Calculated properties

## Cd3BeSe2Te2 (space group P3m1)
SevenNet-l3i5+D3(BJ) (machine-learned potential) results
cell volume (Z = 1): 227.4 Å³

## Na4PmTb3S8 (space group R-3m)
r²SCAN results
cell volume (hexagonal axes): 1111 Å³
number of formula units Z: 3

## Ba3Pb5 (space group Cmcm, orthorhombic)
r²SCAN results
cell volume: 1195 Å³
number of formula units Z: 4

## Li2SiO3 (space group Cmc2_1, orthorhombic)
GGA-PBEsol results
cell volume (24 atoms): 235.9 Å³

## Cu2TiCr3S8 (space group R-3m, rhombohedral)
SevenNet-0 (machine-learned potential) results
cell volume (hexagonal axes, 42 atoms): 730.5 Å³

## NbTiSiGe (space group Pmmm)
GGA-PBEsol results
cell volume (Z = 1): 62.78 Å³
volume per atom: 15.70 Å³

## RhCo4 (space group C2/m)
PET-OMat-S (machine-learned potential) results
cell volume (10 atoms): 116.6 Å³
volume per atom: 11.66 Å³

## PrMnSi2 (space group Cmcm)
r²SCAN results
cell volume: 302.2 Å³
number of atoms in the cell: 16

## ordered Cs0.6Na0.4Br (space group I4/mmm, tetragonal)
GGA-PBE results
cell volume: 856.3 Å³
number of atoms in the cell: 20

## polar orthorhombic ZrO2
r²SCAN results
cell volume: 136.7 Å³
number of atoms in the cell: 12

## SCl6 (space group Im-3m)
LDA results
cell volume: 331.9 Å³
number of formula units Z: 2
volume per atom: 23.70 Å³

## Ge2Sb2S5 (space group Cm, monoclinic)
GGA-PBEsol results
cell volume (18 atoms): 405.2 Å³
volume per atom: 22.51 Å³

## MnNi2Si (space group Fm-3m, cubic)
GGA-PBE results
cell volume: 186.1 Å³
number of atoms in the cell: 16

## NiPtTe2 (space group P-3m1, trigonal)
GGA-PBE results
cell volume (4 atoms): 81.77 Å³

## Hg2SSe (space group P-4m2)
r²SCAN results
cell volume: 111.6 Å³
number of atoms in the cell: 4

## La2IrTe (space group R-3m, rhombohedral)
BEEF-vdW results
cell volume (hexagonal axes): 372.3 Å³
number of atoms in the cell: 12
volume per atom: 31.02 Å³